Simulation summary

half-Heusler ZrCoSb (F-43m) | revTPSS | conventional cell volume: 219.1 Å³ | number of formula units Z: 4
MoSeTe (P-6m2) | rev-vdW-DF2 | unit cell volume: 273.7 Å³ | number of formula units Z: 4
CaHf3S6 (I41/amd) | r2SCAN+rVV10 | unit cell volume: 1734 Å³ | number of formula units Z: 8 | volume per atom: 21.67 Å³
CsCd2 (P4/nmm) | r2SCAN meta-GGA | cell volume V: 240.3 Å³ | number of atoms in the cell: 6
DyOBr (P4/nmm) | r2SCAN meta-GGA | unit cell volume: 125.7 Å³ | number of formula units Z: 2
RbAgNi2F6 (P4/mmm) | r2SCAN+U | cell volume V: 129.4 Å³ | number of atoms in the cell: 10 | volume per atom: 12.94 Å³
Zr8O3N (C2/m) | r2SCAN meta-GGA | conventional cell volume: 388.1 Å³ | number of atoms in the cell: 24
HgMg4S5 (I-4m2) | DFT (PBEsol) | conventional cell volume: 461.8 Å³ | number of formula units Z: 2
CaMgS2 (P4/mmm) | DFT (PBEsol) | cell volume V: 80.43 Å³ | number of formula units Z: 1
Sc2Al2SiO8 (C2/m) | SevenNet-0 (machine-learned potential) | unit-cell volume (26 atoms): 270.7 Å³ | volume per atom: 10.41 Å³
cadmium tetraphosphide (P41212) | r2SCAN+rVV10 | volume of the conventional unit cell: 408.0 Å³ | number of formula units Z: 4 | volume per atom: 20.40 Å³
Mg3CdZn2O6 (P3m1) | DFT (PBE) | cell volume (12 atoms): 156.0 Å³ | volume per atom: 13.00 Å³